| Compound | Symmetry | System | Functional | Remark | Result |
|---|---|---|---|---|---|
| In₂AlP₂As | No. 156 | +0.5% biaxial strain in the (0001) plane | PET-OMat-S (machine-learned potential) | - | total energy per atom referenced to zero strain 0.552 meV/atom; ⟨σ∥⟩ (tension positive) 0.676 GPa |
| NaAgYInI₆ | No. 146 | -1% biaxial strain in the (0001) plane | DFT-PBEsol | - | total energy per atom referenced to zero strain 0.441 meV/atom; ⟨σ∥⟩ (tension positive) -0.186 GPa |
| AlGa₂PAs₂ | No. 119 | +1% uniaxial strain along [100] | DFT (LDA) | - | total energy per atom referenced to zero strain 0.823 meV/atom; tension-positive uniaxial stress 1.226 GPa |
| CuFeBi | No. 129 | +1.6% uniaxial strain along [001], other dimensions held | PET-OMat-S (machine-learned potential) | - | total energy per atom referenced to zero strain 0.814 meV/atom; tension-positive uniaxial stress 0.863 GPa |
| MgCdZn₃S₅ | No. 160 | +2% biaxial strain in the (0001) plane | r2SCAN+D4 | - | total energy per atom referenced to zero strain 6.692 meV/atom; ⟨σ∥⟩ (tension positive) 2.492 GPa |
| Hg₃MgS₄ | No. 38 | +3.6% shear strain between [001] and [010] | DFT-r2SCAN | - | total energy per atom referenced to zero strain 2.432 meV/atom; shearing stress (τ) 0.861 GPa |
| Zn₃SeTe₂ | No. 21 | -1.5% biaxial strain in the (001) plane | Stillinger-Weber (force field) | doubtful: it relaxed to a cell whose proportions differ from the given one's by over 8% | total energy per atom referenced to zero strain 2.902 meV/atom; ⟨σ∥⟩ (tension positive) -1.283 GPa |
| Mn₂CoAl | No. 216 | +1.5% biaxial strain in the (110) plane | MACE-MPA-0 (machine-learned potential) | - | total energy per atom referenced to zero strain 4.481 meV/atom; ⟨σ∥⟩ (tension positive) 3.969 GPa |
| dihafnium sulfide (Hf₂S) | No. 194 | -1.6% uniaxial strain along [1-100] | MACE-MPA-0 (machine-learned potential) | - | total energy per atom referenced to zero strain 3.083 meV/atom; tension-positive uniaxial stress -3.079 GPa |
| ScHf₂Fe₉ | No. 166 | +4.5% biaxial strain in the (0001) plane | PET-OMat-S (machine-learned potential) | - | total energy per atom referenced to zero strain 40.84 meV/atom; ⟨σ∥⟩ (tension positive) 10.26 GPa |
| GeSe₂O₆ | No. 14 | -0.5% biaxial strain in the (100) plane | DFT-r2SCAN | - | total energy per atom referenced to zero strain 0.176 meV/atom; ⟨σ∥⟩ (tension positive) -0.402 GPa |
| cesium silver bismuth bromide (Cs₂AgBiBr₆) | No. 225 | +3% biaxial strain in the (111) plane | CHGNet 0.3.0 (machine-learned potential) | - | total energy per atom referenced to zero strain 2.624 meV/atom; ⟨σ∥⟩ (tension positive) 0.354 GPa |
| Pd₄Cu₃Ge | No. 139 | +2.4% biaxial strain in the (001) plane | MACE-MPA-0 (machine-learned potential) | - | total energy per atom referenced to zero strain 2.962 meV/atom; ⟨σ∥⟩ (tension positive) 1.831 GPa |
| MgHg₂S₃ | No. 9 | +2.4% uniaxial strain along [010] | PBEsol+D3(BJ) | - | total energy per atom referenced to zero strain 1.541 meV/atom; tension-positive uniaxial stress 0.868 GPa |
| HfMo₃N₄ | No. 12 | -3% uniaxial strain along [001] | PET-OMAD-S (machine-learned potential) | - | total energy per atom referenced to zero strain 11.83 meV/atom; tension-positive uniaxial stress -12.35 GPa |
| CaPdPO6 | P312 | -1.2% biaxial strain in the (0001) plane | TM | - | total energy per atom referenced to zero strain 3.670 meV/atom; ⟨σ∥⟩ (tension positive) -3.985 GPa |